[HSE] trigonal CaCl2·6H2O(10-10) slab [P321, No. 150], terminated by H over ClH2, from the bulk band edges: CBM depth below vacuum = 1.20 eV
[PET-MAD-S 1.6 (machine-learned potential)] cubic W2ZnO4 [Fd-3m, No. 227], -2.25% biaxial strain in the (111) plane: lowest zone-centre optic mode frequency (negative when imaginary) = -479.8 cm-1
[HSE] orthorhombic Sc8SnPb3N2 [Amm2, No. 38] (remark: doubtful: it includes the strain energy of another functional's geometry): ΔHf = -1.05 eV per atom
[r²SCAN+rVV10] orthorhombic SrLaAgSe2S [Cmcm, No. 63]: Ag–S nearest-neighbor distance = 2.59 Å, Ag–Se nearest-neighbor distance = 2.62 Å, La–S nearest-neighbor distance = 2.93 Å, Sr–S nearest-neighbor distance = 3.02 Å
[r²SCAN] Ca2Pt6B [Fm-3m], (110) surface, ending in 2 Pt over Ca2Pt2B: outward shift δz of outer Pt atoms with respect to mid-slab = -0.26 Å
[r²SCAN+rVV10] trigonal Ca7Mg2Sb2Te6(01-15) slab [P-3m1, No. 164]: surface energy σ = 0.48 J/m2
[r²SCAN] GdVB4 [Pbam]: B 2p orbital occupancy per atom = 2.5, occupied B 2p band center relative to the Fermi level = -3.94 eV
[r²SCAN] K2Ni2USe4 [P-1]: average volume of potassium atoms by Bader partitioning = 21.4 Å^3, average volume of nickel atoms by Bader partitioning = 14.0 Å^3, average volume of uranium atoms by Bader partitioning = 20.5 Å^3, average volume of selenium atoms by Bader partitioning = 32.5 Å^3
[r²SCAN] CaSn(SO4)3 [R3c]: electron band mass = 0.47 mₑ
[r²SCAN+SOC] tetragonal Ta2AuAl(110) slab [P4mm, No. 99], 4.0 Å film: calculated energy band gap = 0.00 eV
[r²SCAN] orthorhombic Ti2Si [Pnma, No. 62] (remark: the magnetic order is undecided): total magnetic moment per atom = 0.00 μB per atom
[r²SCAN with HSE06 band edges] wurtzite-kesterite Ag2ZnSiS4, substitutional nitrogen on the sulfur site (N_S), site 2a at 0.61 0.13 0.01 (remark: further charges may be stable): number of unpaired electrons per defect of charge +2 = 1, number of unpaired electrons per defect of charge -1 = 0.00
[r²SCAN] Ca2Si5N8 [Cc], at 300 K: intragranular κ_lat along the a axis (grain size 100 nm) = 4.3 W/(m·K), κL ∥ b (within one 100 nm grain) = 3.2 W/(m·K), lattice contribution to the thermal conductivity along c within one grain of size 100 nm = 4.4 W/(m·K)
[HSE] InGaV2O6 [C2/m]: calculated minimum vertical gap between the valence and conduction bands = 2.38 eV, ρ = 5.60 g/cm^3
[HSE] monoclinic MnPu2N2Te2 [C2/m, No. 12]: calculated band gap in one spin channel = 1.79 eV
[r²SCAN] monoclinic barium tin oxide [C2/c, No. 15]: hole eff. mass (22° from ab-plane normal) = 10 mₑ, mh* (∥ b) = 12 mₑ, effective hole mass 3° away from the [10−1] direction = 16 mₑ
[r²SCAN+rVV10 shifted to the HSE06 gap] BaPTe3 [P21/c]: refractive index nb at 589 nm = 3.49, refractive index n at 8° from [100] (λ = 589 nm) = 3.67, refractive index n for 589 nm light polarised almost normal to the a–b plane = 3.89
[r²SCAN] monoclinic Sr2(OH)2IBr [Cm, No. 8]: hull distance = 10 meV atom⁻¹, cohesive energy Ec = 4.18 eV per atom, ρ = 3.82 g/cm^3, spin-orbit-corrected formation energy per atom = -2.107 eV per atom
[r²SCAN+rVV10 shifted to the HSE06 gap] tetragonal RaSiAs2 [I-42d, No. 122]: refractive index at 589 nm (E ⊥ c) = 3.90, c-axis refractive index at 589 nm = 3.44
[r²SCAN] tetragonal Sr5CoP4 [P-4m2, No. 115]: ΔHf = -0.97 eV per atom
[r²SCAN] monoclinic BaPt3P2 [C2/m, No. 12]: elastic tensor component C11 = 141 GPa, elastic tensor component C12 = 57.6 GPa, elastic tensor component C13 = 99.8 GPa, elastic tensor component C22 = 212 GPa, elastic tensor component C23 = 110 GPa, elastic tensor component C33 = 219 GPa
[r²SCAN] Mg2IrCu [Fm-3m]: unscreened plasma frequency = 6.35 eV, rms Fermi velocity ⟨v_F²⟩^(1/2) = 8.25 ×10⁵ m/s, ρ0λ product = 10.6 ×10⁻¹⁶ Ω m²
[r²SCAN with HSE06 band edges] tetragonal CuInSiS4 [I-4, No. 82], substitutional aluminum on the silicon site (Al_Si), in the growth that favours it most: energy of formation for net charge +1 with the electron chemical potential at the VBM = 1.61 eV, energy of formation for net charge 0 with the electron chemical potential at the VBM = 0.70 eV, energy of formation for net charge -1 with the electron chemical potential at the VBM = 1.54 eV
[r²SCAN] monoclinic FeRh6Al [C2/m, No. 12]: average Bader charge of Fe = 0.74 e, average Bader charge of Rh = -0.46 e, average Bader charge of Al = 1.99 e
[r²SCAN] trigonal PtCu4Ga [P-3m1, No. 164]: average Bader charge of Pt = -0.86 e, average Bader charge of Cu = 0.10 e, average Bader charge of Ga = 0.47 e
[r²SCAN] Gd4GaSbS9 [Aea2]: effective electron mass in the b direction = 4.9 mₑ, me*[001] = 5.7 mₑ, electron effective mass along a = 10 mₑ
[r²SCAN+rVV10 and r²SCAN] ZnGa2Te2Se2 [P1]: hole Fröhlich coupling constant = 0.582, binding energy E_pol of a hole polaron = 16 meV, average energy of the polar longitudinal-optic modes = 27 meV
[r²SCAN+rVV10] tantalum dioxide (100) [P4_2/mnm]/Sr3SnO(110) [Pm-3m] junction: W_sep = 0.84 J/m2, shortest distance across the interface = 2.36 Å, contact potential difference V_CPD = 2.51 eV
[r²SCAN] NbSbO5 [C2/c]: average frequency weighted by the Nb partial VDOS = 248 cm-1, average frequency weighted by the Sb partial VDOS = 252 cm-1, average frequency weighted by the O partial VDOS = 456 cm-1
[r²SCAN] LaPd2GaSi [P4/nmm]: main component Vzz of the EFG tensor at La = 6.24 ×10²¹ V/m², EFG asymmetry parameter η at the La site = 0.00, absolute value of the nuclear quadrupole coupling constant of lanthanum = 31.1 MHz, max. NQR freq. (La) = 6.66 MHz, main component Vzz of the EFG tensor at Ga = -3.09 ×10²¹ V/m², EFG asymmetry parameter η at the Ga site = 0.00
[r²SCAN] monoclinic Y4Si3S12 [P2_1/c, No. 14]: Si–S nearest-neighbor distance = 2.07 Å, Y–S nearest-neighbor distance = 2.70 Å
[r²SCAN] rhombohedral Li5NCl2 [R-3m, No. 166], at 300 K: Λ_median of heat-carrying phonons = 4.0 nm, median heat-carrier speed = 3.1 km s⁻¹, median lifetime of heat-carrying phonons = 1.5 ps